First-principles data

Y2AuPd (No. 225) | vdW-DF3-opt2 | cell volume V (16 atoms): 350.8 Å³
Mo5Sn (No. 65) | PBEsol | cell volume V (12 atoms): 192.3 Å³ | volume per atom: 16.03 Å³
CuPb2P3 (Imm2) | vdW-DF2 | cell volume V: 334.7 Å³ | number of formula units Z: 2
Ti5Pd (Cmmm) | PBEsol | cell volume V (Z = 2): 191.5 Å³ | volume per atom: 15.96 Å³
NaCr2O4 (No. 227) | r2SCAN | cell volume V (56 atoms): 609.8 Å³
Ga2Al2BAs5 (No. 160) | r2SCAN | cell volume V (hexagonal axes, Z = 3): 631.7 Å³
Y2MnNi4Ge3 (No. 115) | r2SCAN | cell volume V (10 atoms): 157.9 Å³
magnesium hexafluorotitanate (No. 148) | PET-MAD-S 1.6 (machine-learned potential) | cell volume V (hexagonal axes): 340.8 Å³ | number of atoms in the cell: 24
Hf2MoAu (No. 123) | HSE12s | cell volume V: 75.54 Å³ | number of formula units Z: 1
Rb2NaTaS4 (No. 70) | r2SCAN | cell volume V: 2099 Å³ | number of atoms in the cell: 64
Zr2WS6 (C2/m) | r2SCAN+rVV10 | cell volume V (Z = 2): 377.2 Å³
FeRh5 (P2/m) | r2SCAN | cell volume V: 81.32 Å³ | number of atoms in the cell: 6
Gd2W4O15 (No. 14) | r2SCAN | cell volume V (Z = 2): 686.3 Å³
SrInP (No. 129) | HSE06 | cell volume V (Z = 2): 175.4 Å³ | volume per atom: 29.23 Å³
zirconium cobalt hydride (No. 63) | MACE-MPA-0 (machine-learned potential) | cell volume V (20 atoms): 157.0 Å³
C10H14CuO4 (No. 14) | r2SCAN+rVV10 | cell volume V (58 atoms): 497.6 Å³ | volume per atom: 8.580 Å³